First-principles data

Task: estimate the SCAN result for tetragonal Ca$_3$W$_2$N$_6$ (I4/mmm, No. 139).
Answer: mean density of states in a window of roughly ±0.4 eV centred on E$_F$ 0.082 states/eV per atom

Q: What does HSE06+D3(BJ) give for rhombohedral Sn$_2$BiSbSe$_6$ (R3, No. 146)?
A: The median optical transition energy is 3.527 eV.

Q: What does hybrid DFT (HSE06) give for monoclinic Cd(BF$_4$)$_2$ (C2/c, No. 15)?
A: The computed E$_g$ (direct) is 8.24 eV and the computed electronic band gap E$_g$ with SOC included is 8.24 eV.

Q: What does r2SCAN+rVV10 give for rhombohedral PbMg$_3$Cl$_8$ (R$\bar{3}$m, No. 166)?
A: The energy above the hull (EAH) is 71 meV/atom, the cohesive energy (E$_{coh}$) is 3.55 eV/atom, the mass per unit volume is 3.18 g cm⁻³ and the SOC-corrected formation energy is -1.941 eV/atom.

Q: What does r2SCAN+rVV10 with HSE06 band edges give for a vacant Br site (Vac$_{\mathrm{Br}}$) in orthorhombic C$_6$H$_7$BrO$_3$ (P2$_1$2$_1$2$_1$, No. 19)?
A: The (+1/0) thermodynamic transition level above the valence band edge is 0.80 eV, the (+1/0) thermodynamic transition level below the conduction band edge is 4.57 eV, the (0/-1) thermodynamic transition level above the valence band edge is 3.95 eV and the (0/-1) thermodynamic transition level below the conduction band edge is 1.41 eV.

Q: What does r2SCAN with HSE06 band edges give for Cd-site Sm (Sm$_{\mathrm{Cd}}$) in orthorhombic CdSbS$_2$Cl (Pnma, No. 62) (remark: 4f levels left out)?
A: The (+1/0) thermodynamic transition level above the valence band edge is 2.40 eV and the (+1/0) thermodynamic transition level below the conduction band edge is 0.01 eV.

Task: estimate the r2SCAN+U result for Ca2CoPtO6 (P-1).
Answer: logarithmic derivative of the magnetic moment with respect to volume 0.53 and K 163 GPa

Q: What does DFT (r2SCAN) give for trigonal Sc$_4$In$_2$O$_9$ (P$\bar{3}$c1, No. 165)?
A: The mass per unit volume is 5.08 g cm⁻³, the E$_{compound}$ − E$_{competing}$ phases is 45 meV/atom and the cohesive energy (E$_{coh}$) is 6.24 eV/atom.

Task: estimate the r2SCAN+rVV10 with HSE06 band edges result for rhombohedral SrNiF$_6$(11$\bar{2}$0) with an orthorhombic vanadium monoboride (010) overlayer (remark: this method failed a lab check: a barrier's change between two metals on one substrate).
Answer: n-SBH 0.49 eV and p-SBH 3.35 eV

Task: estimate the DFT (r2SCAN) result for the 193Ir Mössbauer spectrum of orthorhombic Hf$_2$IrPt$_5$ (Pbam, No. 55).
Answer: Ir Mössbauer shift δ (w.r.t. Ir metal) -0.19 mm/s

Task: estimate the DFT (r2SCAN) result for orthorhombic LaHfO$_2$N (lanthanum hafnium oxynitride) (I2$_1$2$_1$2$_1$, No. 24).
Answer: K/G 1.86, longitudinal sound velocity 6.06 km/s, shear-wave speed c$_s$ 3.39 km/s, Debye-averaged speed of sound 3.77 km/s, Debye temperature θ$_D$ 467 K and minimum lattice thermal conductivity 1.2 W m⁻¹ K⁻¹

Task: estimate the r2SCAN+rVV10 result for a neutral vacant S site (Vac$_{\mathrm{S}}$) in orthorhombic Au$_2$GeS$_3$ (Cmc2$_1$, No. 36) (site 8b at 0.16 0.22 0.26, S-rich).
Answer: ΔE$_f$ 1.32 eV

Task: estimate the DFT (r2SCAN) result for hexagonal lithium phosphide.
Answer: gravimetric heat capacity at constant volume (298 K) 1.59 J/(g K)

Task: estimate the DFT (r2SCAN) result for orthorhombic EuNb$_8$O$_{14}$ (Pbam, No. 55).
Answer: n(Eu 5d) per atom summed over filled states 0.7, Eu 5d-band center vs. E$_F$ (occupied states) -5.80 eV, n(Eu 4f) per atom summed over filled states 6.9, Eu 4f-band center vs. E$_F$ (occupied states) -0.22 eV, n(Nb 4d) per atom summed over filled states 3.1 and Nb 4d-band center vs. E$_F$ (occupied states) -4.10 eV

Task: estimate the DFT (r2SCAN) result for monoclinic CoGeS (P2$_1$/c, No. 14).
Answer: energy above the hull (EAH) 22 meV/atom, cohesive energy (E$_{coh}$) 4.21 eV/atom and mass per unit volume 6.34 g cm⁻³

Task: estimate the DFT (r2SCAN) result for rhombohedral RhCu$_2$Sn$_4$ (R$\bar{3}$m, No. 166).
Answer: E$_f$ -0.10 eV/atom